Calculated properties

When hcp Cu (P63/mmc) is calculated with r2SCAN meta-GGA, the E_above_hull is 9 meV per atom, the cohesive energy of the solid is 3.89 eV atom⁻¹, the N(E_F) is 0.31 per eV per atom, the unenhanced Sommerfeld coefficient γ is 0.74 mJ/(mol K²) and the ρ_calc is 9.22 g/cm^3. In experiments on Cu (Fm-3m), the cohesive energy is 3.5 eV per atom (0 K) and the Sommerfeld coefficient is 0.7 mJ/(mol K²) (approximate). In experiments on Cu (phase not stated), the density is 8.96 g/cm³ (cubic).

When Hf6FeTe2 (#189) is calculated with r2SCAN meta-GGA, the E_above_hull is 28 meV per atom, the cohesive energy of the solid is 5.67 eV atom⁻¹, the N(E_F) is 0.50 per eV per atom, the unenhanced Sommerfeld coefficient γ is 10.62 mJ/(mol K²), the ρ_calc is 12.51 g/cm^3 and the ΔE_f with SOC is -0.401 eV atom⁻¹.

When TiAg2In (#10) (in the ZrAg2In lattice) is calculated with PBEsol+DMFT, the linear specific heat coefficient γ is 10.004 mJ/(mol K²).

When La2O3 (#167) is calculated with r2SCAN meta-GGA, the vib. entropy (50 K) is 12.0 J/(mol K), the vib. entropy (100 K) is 39.0 J/(mol K), the vib. entropy (200 K) is 92.5 J/(mol K), the vib. entropy (298 K) is 133.5 J/(mol K), the vib. entropy (600 K) is 214.5 J/(mol K) and the vib. entropy (1000 K) is 276.5 J/(mol K). In experiments on La2O3 (hexagonal, P-3m1), the standard entropy is 127.3 J/(mol K) (298.15 K).